First-principles data

compound	symmetry	theory	remark	result
Zr3N2O3	Cmcm	DFT (r2SCAN)	-	volume of the conventional unit cell (32 atoms) 458.7 Å³
rock-salt PbSe	Fm-3m	DFT (r2SCAN)	-	conventional cell volume 233.9 Å³; number of formula units Z 4
LaGa3	Pm-3m	DFT (r2SCAN)	-	conventional cell volume 88.08 Å³; number of atoms in the cell 4; volume per atom 22.02 Å³
MoSe3	Imma	PET-MAD-S 1.6 (machine-learned potential)	-	unit cell volume (Z = 4) 369.5 Å³; volume per atom 23.10 Å³
InGeTe3	P-31m	r2SCAN+D3(BJ)	-	unit-cell volume 319.5 Å³; number of atoms in the cell 10
C54 TiSi2	Fddd	PET-OMat-S (machine-learned potential)	-	unit cell volume (Z = 8) 339.3 Å³; volume per atom 14.14 Å³
TiSnO4	Cmmm	DFT (r2SCAN)	-	unit cell volume (Z = 2) 135.0 Å³
ordered Sn0.125Ge0.875	Amm2	PET-MAD-S 1.6 (machine-learned potential)	-	conventional cell volume 415.0 Å³; number of atoms in the cell 16
Sc2FeCoRu2Sb2	P-4m2	DFT (r2SCAN)	-	unit cell volume (Z = 1) 122.9 Å³
FeAlGe	I4mm	DFT (r2SCAN)	-	cell volume 77.73 Å³; number of atoms in the cell 6
TiNbMo2S8	P-6m2	r2SCAN+D3(BJ)	-	volume of the unit cell 222.2 Å³; number of atoms in the cell 12
In4GaB3Sb8	P3m1	MS-B86bl	doubtful: the cell isn't fully relaxed	volume of the unit cell (Z = 1) 442.0 Å³
jadarite (NaLiHSiB3O8)	-	rVV10	-	unit cell volume (60 atoms) 598.8 Å³; volume per atom 9.980 Å³
Cs2Li4Br3Cl3	I222	DFT (PBEsol)	-	cell volume (24 atoms) 642.0 Å³
cadmium thiogallate (CdGa2S4)	-	DFT (PBEsol)	-	unit cell volume 309.9 Å³; number of formula units Z 2
C12H4P2Se2	P-1	r2SCAN+D3(BJ)	-	cell volume 577.2 Å³; number of formula units Z 2; volume per atom 14.43 Å³